PET-OMAD-S (machine-learned potential) predicts that cubic RhPSe (P2_13) has a lowest optical phonon frequency at Γ (imaginary shown as negative) of 135.0 1/cm, an isotropically averaged linear thermal expansion coefficient (TEC) at 300 K of 7.900 ×10⁻⁶ K⁻¹, a macroscopic Grüneisen parameter at 300 K of 1.574, a heat capacity at 300 K under constant pressure of 66.78 J/(mol K) and a S(298.15 K) of 73.02 J/(mol K). r2SCAN gives cubic Hf3TiO8 (P-43m) a lowest optical phonon frequency at Γ (imaginary shown as negative) of 103.3 1/cm, an isotropically averaged linear thermal expansion coefficient (TEC) at 300 K of 6.759 ×10⁻⁶ K⁻¹, a macroscopic Grüneisen parameter at 300 K of 1.726, a heat capacity at 300 K under constant pressure of 225.2 J/(mol K) and a S(298.15 K) of 223.1 J/(mol K). PBEsol gives alpha-boron (B) (2.5 GPa) a lowest optical phonon frequency at Γ (imaginary shown as negative) of 489.0 1/cm, an isotropically averaged linear thermal expansion coefficient (TEC) at 300 K of 3.209 ×10⁻⁶ K⁻¹, a CTE perpendicular to c at 300 K of 3.425 ×10⁻⁶ K⁻¹, a c-axis coefficient of thermal expansion (CTE) at 300 K of 2.777 ×10⁻⁶ K⁻¹, a macroscopic Grüneisen parameter at 300 K of 0.868 and a heat capacity at 300 K under constant pressure of 10.80 J/(mol K). Measurements on B (phase not stated) at ambient pressure find a linear thermal expansion coefficient of 5 10⁻⁶/K (296 K, boron fibre, density 2.4 g/cm3). Measurements on B (β, R-3m) at ambient pressure find a linear thermal expansion coefficient of 5 10⁻⁶/K (273 to 373 K) and a Grüneisen parameter of 1 (high-temperature limit, thermal expansion data). Measurements on B (β-rhombohedral, R-3m) at ambient pressure find a heat capacity of 11.1 J/(mol K) (single crystal, 298 K). PBEsol predicts that BaGaSb (P3m1) has a lowest optical phonon frequency at Γ (imaginary shown as negative) of 100.2 1/cm, an isotropically averaged linear thermal expansion coefficient (TEC) at 300 K of 16.49 ×10⁻⁶ K⁻¹, a macroscopic Grüneisen parameter at 300 K of 1.467, a heat capacity at 300 K under constant pressure of 74.64 J/(mol K) and a S(298.15 K) of 134.58 J/(mol K). PET-OMAD-S (machine-learned potential) predicts that γ-titanium aluminide (TiAl) (P4/mmm) has a lowest optical phonon frequency at Γ (imaginary shown as negative) of 267.6 1/cm, an isotropically averaged linear thermal expansion coefficient (TEC) at 300 K of 10.23 ×10⁻⁶ K⁻¹, a macroscopic Grüneisen parameter at 300 K of 1.395, a heat capacity at 300 K under constant pressure of 45.18 J/(mol K) and a S(298.15 K) of 48.22 J/(mol K). As measured, TiAl (δ) has a standard entropy of 52.3 J/(mol K) (298 K). As measured, TiAl (L1_0, P4/mmm) has a linear thermal expansion coefficient of 11 10⁻⁶/K. r2SCAN predicts that cubic VMo3 (Fm-3m) has a lowest optical phonon frequency at Γ (imaginary shown as negative) of 223.5 1/cm, an isotropically averaged linear thermal expansion coefficient (TEC) at 300 K of 5.109 ×10⁻⁶ K⁻¹, a macroscopic Grüneisen parameter at 300 K of 1.545, a heat capacity at 300 K under constant pressure of 93.16 J/(mol K) and a S(298.15 K) of 105.80 J/(mol K). PET-OMAD-S (machine-learned potential) gives cubic FeCoAl2 (Fm-3m) (10 GPa) a lowest optical phonon frequency at Γ (imaginary shown as negative) of 271.2 1/cm, an isotropically averaged linear thermal expansion coefficient (TEC) at 300 K of 7.798 ×10⁻⁶ K⁻¹, a macroscopic Grüneisen parameter at 300 K of 1.660, a heat capacity at 300 K under constant pressure of 84.36 J/(mol K) and a S(298.15 K) of 77.32 J/(mol K). r2SCAN predicts that monoclinic YGaAl2N4 (Cm) has a lowest optical phonon frequency at Γ (imaginary shown as negative) of 127.0 1/cm, an isotropically averaged linear thermal expansion coefficient (TEC) at 300 K of 3.300 ×10⁻⁶ K⁻¹, a macroscopic Grüneisen parameter at 300 K of 0.705, a heat capacity at 300 K under constant pressure of 139.84 J/(mol K) and a S(298.15 K) of 123.44 J/(mol K). PBEsol predicts that cubic Mg2Sc6N (Fm-3m) has a lowest optical phonon frequency at Γ (imaginary shown as negative) of 63.67 1/cm, an isotropically averaged linear thermal expansion coefficient (TEC) at 300 K of 9.685 ×10⁻⁶ K⁻¹, a macroscopic Grüneisen parameter at 300 K of 1.010, a heat capacity at 300 K under constant pressure of 212.58 J/(mol K) and a S(298.15 K) of 253.98 J/(mol K). PBEsol gives tetragonal Cd3MgTe4 (P-4m2) a lowest optical phonon frequency at Γ (imaginary shown as negative) of 33.98 1/cm, an isotropically averaged linear thermal expansion coefficient (TEC) at 300 K of 4.976 ×10⁻⁶ K⁻¹, a macroscopic Grüneisen parameter at 300 K of 0.507, a heat capacity at 300 K under constant pressure of 193.52 J/(mol K) and a S(298.15 K) of 362.48 J/(mol K). PBEsol gives ScGaAl2N4 (P2/m) a lowest optical phonon frequency at Γ (imaginary shown as negative) of 152.2 1/cm, a mean electronic dielectric constant ε∞ of 7.397, an isotropically averaged linear thermal expansion coefficient (TEC) at 300 K of 8.661 ×10⁻⁶ K⁻¹, a macroscopic Grüneisen parameter at 300 K of 1.919, a heat capacity at 300 K under constant pressure of 146.56 J/(mol K) and a S(298.15 K) of 115.28 J/(mol K). PBEsol predicts that monoclinic CSi5 (P2/m) has a lowest optical phonon frequency at Γ (imaginary shown as negative) of 105.4 1/cm, an isotropically averaged linear thermal expansion coefficient (TEC) at 300 K of 0.529 ×10⁻⁶ K⁻¹, a macroscopic Grüneisen parameter at 300 K of 0.087, a heat capacity at 300 K under constant pressure of 112.80 J/(mol K) and a S(298.15 K) of 108.18 J/(mol K). PET-OMAD-S (machine-learned potential) gives cubic Sc3CPb (Pm-3m) a lowest optical phonon frequency at Γ (imaginary shown as negative) of 125.5 1/cm, an isotropically averaged linear thermal expansion coefficient (TEC) at 300 K of 9.327 ×10⁻⁶ K⁻¹, a macroscopic Grüneisen parameter at 300 K of 1.380, a heat capacity at 300 K under constant pressure of 109.95 J/(mol K) and a S(298.15 K) of 136.35 J/(mol K). PBEsol predicts that tetragonal dizirconium silicide (Zr2Si) (I4/mcm) has a lowest optical phonon frequency at Γ (imaginary shown as negative) of 148.4 1/cm, an isotropically averaged linear thermal expansion coefficient (TEC) at 300 K of 6.885 ×10⁻⁶ K⁻¹, a CTE perpendicular to c at 300 K of 5.171 ×10⁻⁶ K⁻¹, a c-axis coefficient of thermal expansion (CTE) at 300 K of 10.31 ×10⁻⁶ K⁻¹, a macroscopic Grüneisen parameter at 300 K of 1.366 and a heat capacity at 300 K under constant pressure of 69.78 J/(mol K). PBEsol gives tetragonal BaHfN2 (P4/nmm) a lowest optical phonon frequency at Γ (imaginary shown as negative) of 68.22 1/cm, an isotropically averaged linear thermal expansion coefficient (TEC) at 300 K of 7.253 ×10⁻⁶ K⁻¹, a macroscopic Grüneisen parameter at 300 K of 1.248, a heat capacity at 300 K under constant pressure of 82.88 J/(mol K) and a S(298.15 K) of 107.76 J/(mol K). PBEsol gives orthorhombic Rh2Ni (Immm) a lowest optical phonon frequency at Γ (imaginary shown as negative) of 158.9 1/cm, an isotropically averaged linear thermal expansion coefficient (TEC) at 300 K of 8.594 ×10⁻⁶ K⁻¹, a macroscopic Grüneisen parameter at 300 K of 2.181, a heat capacity at 300 K under constant pressure of 74.49 J/(mol K) and a S(298.15 K) of 91.86 J/(mol K). PET-OMAD-S (machine-learned potential) gives RhIrAl2 (Fm-3m) a lowest optical phonon frequency at Γ (imaginary shown as negative) of 178.4 1/cm, an isotropically averaged linear thermal expansion coefficient (TEC) at 300 K of 8.779 ×10⁻⁶ K⁻¹, a macroscopic Grüneisen parameter at 300 K of 1.968, a heat capacity at 300 K under constant pressure of 90.64 J/(mol K) and a S(298.15 K) of 105.84 J/(mol K). PBEsol gives orthorhombic InAl2P2N (Imm2) a lowest optical phonon frequency at Γ (imaginary shown as negative) of 121.6 1/cm, an isotropically averaged linear thermal expansion coefficient (TEC) at 300 K of 3.991 ×10⁻⁶ K⁻¹, a macroscopic Grüneisen parameter at 300 K of 0.652, a heat capacity at 300 K under constant pressure of 120.66 J/(mol K) and a S(298.15 K) of 129.96 J/(mol K). PBEsol predicts that tetragonal CaLaSe2 (P4/mmm) has a lowest optical phonon frequency at Γ (imaginary shown as negative) of 79.07 1/cm, an isotropically averaged linear thermal expansion coefficient (TEC) at 300 K of 12.36 ×10⁻⁶ K⁻¹, a CTE perpendicular to c at 300 K of 12.26 ×10⁻⁶ K⁻¹, a c-axis coefficient of thermal expansion (CTE) at 300 K of 12.56 ×10⁻⁶ K⁻¹, a macroscopic Grüneisen parameter at 300 K of 1.593 and a heat capacity at 300 K under constant pressure of 98.60 J/(mol K). PBEsol predicts that orthorhombic Sc2S2Se (Immm) has a lowest optical phonon frequency at Γ (imaginary shown as negative) of 69.32 1/cm, a mean electronic dielectric constant ε∞ of 9.292, an isotropically averaged linear thermal expansion coefficient (TEC) at 300 K of 9.928 ×10⁻⁶ K⁻¹, a macroscopic Grüneisen parameter at 300 K of 0.955, a heat capacity at 300 K under constant pressure of 114.85 J/(mol K) and a S(298.15 K) of 148.50 J/(mol K). PET-OMAD-S (machine-learned potential) gives Al2AsSb (P-4m2) a lowest optical phonon frequency at Γ (imaginary shown as negative) of 77.62 1/cm, an isotropically averaged linear thermal expansion coefficient (TEC) at 300 K of 3.837 ×10⁻⁶ K⁻¹, a macroscopic Grüneisen parameter at 300 K of 0.458, a heat capacity at 300 K under constant pressure of 90.16 J/(mol K) and a S(298.15 K) of 123.08 J/(mol K). r2SCAN gives tetragonal ZrOTe (P4/nmm) a lowest optical phonon frequency at Γ (imaginary shown as negative) of 69.82 1/cm, an isotropically averaged linear thermal expansion coefficient (TEC) at 300 K of 13.87 ×10⁻⁶ K⁻¹, a macroscopic Grüneisen parameter at 300 K of 0.558, a heat capacity at 300 K under constant pressure of 65.37 J/(mol K) and a S(298.15 K) of 86.85 J/(mol K). PBEsol gives GaAl5N5P (R3) a lowest optical phonon frequency at Γ (imaginary shown as negative) of 165.4 1/cm, a mean electronic dielectric constant ε∞ of 5.805, an isotropically averaged linear thermal expansion coefficient (TEC) at 300 K of 3.564 ×10⁻⁶ K⁻¹, a macroscopic Grüneisen parameter at 300 K of 0.746, a heat capacity at 300 K under constant pressure of 205.6 J/(mol K) and a S(298.15 K) of 163.1 J/(mol K). r2SCAN gives tetragonal aluminum monoxycarbide (Al2CO) (P-4m2) a lowest optical phonon frequency at Γ (imaginary shown as negative) of 309.9 1/cm, an isotropically averaged linear thermal expansion coefficient (TEC) at 300 K of 5.146 ×10⁻⁶ K⁻¹, a macroscopic Grüneisen parameter at 300 K of 0.998, a heat capacity at 300 K under constant pressure of 65.96 J/(mol K) and a S(298.15 K) of 49.12 J/(mol K).